Computed values

Within r2SCAN+U, Ca2ZnPuO6 (P21/c) is found to have a total magnetic moment of 0.00 μB/formula unit.
Within r2SCAN+rVV10, titanium(IV) pyrophosphate (TiP$_{2}$O$_{7}$) (Pba2) is found to have a total magnetic moment of 0.00 μB/formula unit.
YbAgGe (P$\bar{6}$2m) was studied in B3LYP, where its total magnetic moment equals 0.00 μB/formula unit.
Within r2SCAN+rVV10, KCa$_{7}$GaSn$_{6}$Te$_{7}$O$_{42}$ (P3) is found to have a total magnetic moment of 0.00 μB/formula unit.
NdNiCl (P$\bar{3}$m1) was studied in r2SCAN+rVV10 (remark: 4f moments left out), where its total magnetic moment equals 0.00 μB/formula unit.
Within rev-vdW-DF2, silicon disulfide (SiS$_{2}$) (P2$_{1}$/c) is found to have a total magnetic moment of 0.00 μB/formula unit.
Ta$_{2}$MoN (Pmma) was studied in r²SCAN, where its total magnetic moment equals 0.00 μB/formula unit.
BiAuO(SO$_{4}$) (C2/m) was studied in r2SCAN+rVV10, where its total magnetic moment equals 0.00 μB/formula unit.
Li$_{4}$BiInO$_{6}$ (P2/c) was studied in r²SCAN, where its total magnetic moment equals 0.00 μB/formula unit.
Within r2SCAN+rVV10, silicon diarsenide (SiAs$_{2}$) (P3m1) is found to have a total magnetic moment of 0.00 μB/formula unit.
Ce$_{7}$Ni$_{3}$ (P6$_{3}$mc) was studied in revPBE+D3 (remark: it relaxed far from the starting structure), where its total magnetic moment equals 0.00 μB/formula unit.
Eu3Co6Sn5 (Immm) was studied in PBE+U (remark: another spin order may be lower), where its total magnetic moment equals 15.86 μB/formula unit.
LiTlAgInSe$_{4}$ (I$\bar{4}$) was studied in r2SCAN+rVV10, where its total magnetic moment equals 0.00 μB/formula unit.
K2Pb2Ge2O7 (P-3) was studied in HSE, where its total magnetic moment equals 0.00 μB/formula unit.
CaFeOS (P21) was studied in r²SCAN, where its total magnetic moment equals 0.00 μB/formula unit.
Within GGA-PBEsol, FeIr$_{2}$Pd (R3m) (remark: other calculations of this phase find no net moment) is found to have a total magnetic moment of 1.73 μB/formula unit.
Li$_{2}$CuFeRh$_{4}$O$_{9}$ (P$\bar{6}$m2) was studied in r2SCAN+U (remark: the magnetic order is undecided), where its total magnetic moment equals 0.00 μB/formula unit.
Within r2SCAN-L, Sr$_{3}$Fe$_{2}$PbO$_{9}$ (P$\bar{3}$m1) (remark: another spin order may be lower) is found to have a total magnetic moment of 7.91 μB/formula unit.
MnIrO$_{4}$ (P2$_{1}$) was studied in rVV10+SOC (remark: another spin order may be lower), where its total magnetic moment equals 2.55 μB/formula unit.
Within r2SCAN+rVV10, Rb$_{2}$CuZnSiAs$_{3}$ (Pm) is found to have a total magnetic moment of 0.00 μB/formula unit.
ScFeC (P4$_{2}$/mmc) was studied in GGA-PBE, where its total magnetic moment equals 0.00 μB/formula unit.
Ca6Mg2As2Te5 (R-3m) was studied in r2SCAN+rVV10, where its total magnetic moment equals 0.00 μB/formula unit.
Rh$_{4}$Ni$_{2}$Pd$_{3}$ (Immm) was studied in r²SCAN (remark: another spin order may be lower), where its total magnetic moment equals 7.07 μB/formula unit.
Within GGA-PBEsol, Rb$_{2}$MoWCl$_{12}$ (R$\bar{3}$m) (remark: another spin order may be lower) is found to have a total magnetic moment of 2.00 μB/formula unit.
Within GGA-PBEsol, KAg$_{2}$Sb (P2$_{1}$/m) is found to have a total magnetic moment of 0.00 μB/formula unit.
Within TM, RuCo6Ag3 (P3m1) (remark: another spin order may be lower) is found to have a total magnetic moment of 9.53 μB/formula unit.
CrNiP (P-62m) was studied in HSE, where its total magnetic moment equals 3.09 μB/formula unit.
Tl$_{9}$Te$_{7}$ (C2/m) was studied in r2SCAN+rVV10, where its total magnetic moment equals 0.00 μB/formula unit.
Lu2ZnS4 (Pnma) was studied in r²SCAN, where its total magnetic moment equals 0.00 μB/formula unit.
Within r²SCAN, Li$_{7}$BiSe$_{2}$ (I4/mmm) is found to have a total magnetic moment of 0.00 μB/formula unit.
Within r2SCAN+rVV10, PuBr$_{3}$F (P1) is found to have a total magnetic moment of 4.0 μB/formula unit.
BaY$_{2}$Se$_{4}$ (Pnma) was studied in r2SCAN+rVV10, where its total magnetic moment equals 0.00 μB/formula unit.